Computed values

CdAg₄Ge₂S₇ in #9 | r2SCAN+rVV10 | unit cell volume (Z = 4): 1243 Å³
GaAl₂InAs₂Sb₂ in #8 | PET-MAD-S 1.6 (machine-learned potential) | unit cell volume: 436.4 Å³ | number of atoms in the cell: 16 | volume per atom: 27.27 Å³
In₃AsSb₂ in #115 | PET-OMAD-S (machine-learned potential) | unit cell volume: 388.8 Å³ | number of atoms in the cell: 12 | volume per atom: 32.40 Å³
RhInSrO₄ in #31 | r2SCAN meta-GGA | unit cell volume: 346.6 Å³ | number of atoms in the cell: 28
Nb₃CaO₈ in #8 | r2SCAN meta-GGA | unit cell volume: 345.8 Å³ | number of formula units Z: 2
CuMoF6 in R-3 | GAM | unit cell volume (hexagonal axes, 24 atoms): 344.5 Å³
ScLi₂AsS₄ in #12 | MACE-MPA-0 (machine-learned potential) | unit cell volume (Z = 2): 290.1 Å³
NbNiAl2 in I-4m2 | DFT (PBE) | unit cell volume: 118.6 Å³ | number of atoms in the cell: 8
Au₄Mn in #87 | SCAN | unit cell volume (10 atoms): 165.5 Å³
Sr2Pd4GeBi3 in P-4m2 | r2SCAN meta-GGA | unit cell volume (Z = 1): 241.6 Å³
PVO₄ in #141 | r2SCAN meta-GGA | unit cell volume (24 atoms): 235.1 Å³
alpha-UB₂C | DFT (PBEsol) | unit cell volume: 83.66 Å³ | number of atoms in the cell: 8
Sr3Ru2O5Br2 in I4/mmm | MACE-MPA-0 (machine-learned potential) | unit cell volume: 424.3 Å³ | number of formula units Z: 2
TiZr₄Pb₅O₁₅ in #8 | r2SCAN+rVV10 | unit cell volume: 710.5 Å³ | number of atoms in the cell: 50 | volume per atom: 14.21 Å³
SrZnInGa2 in C2 | PET-MAD-S 1.6 (machine-learned potential) | unit cell volume: 221.3 Å³ | number of atoms in the cell: 10
AlLuSi in #63 | MACE-MPA-0 (machine-learned potential) | unit cell volume: 222.4 Å³ | number of formula units Z: 4 | volume per atom: 18.53 Å³
CsNaN₂O₆ in #15 | r2SCAN meta-GGA | unit cell volume: 638.4 Å³ | number of formula units Z: 4
Al₃CuPtNi in #25 | PET-OMat-S (machine-learned potential) | unit cell volume (6 atoms): 97.69 Å³ | volume per atom: 16.28 Å³
IrNi₃Te₈ in #12 | r2SCAN+rVV10 | unit cell volume: 557.3 Å³ | number of atoms in the cell: 24 | volume per atom: 23.22 Å³
Ta₃O₇F in #65 | r2SCANh | unit cell volume (22 atoms): 263.3 Å³
Pt₅La in #191 | r2SCAN meta-GGA | unit cell volume (6 atoms): 112.2 Å³ | volume per atom: 18.70 Å³
PbGe₈C₇ in #156 | rev-vdW-DF2 (remark: doubtful: the cells may differ in a second way, such as a distortion that only some of them made, so their differences needn't come from the stated change) | unit cell volume (Z = 1): 234.9 Å³
Pt5AgP in P4/mmm | DFT (PBEsol) | unit cell volume: 106.6 Å³ | number of formula units Z: 1
AlGaAu₆H₁₂ in #166 | rev-vdW-DF2 | unit cell volume (hexagonal axes): 845.6 Å³ | number of atoms in the cell: 60